DFT results

compound	symmetry	method	ν of the strongest IR band [1/cm]	IR intensity of the most intense mode [km/mol]	total infrared intensity [km/mol]	wavenumber of the highest-lying longitudinal polar phonon [1/cm]
monoclinic InAlTe₃	No. 9	r2SCAN+rVV10 and r2SCAN	254	249	1114	362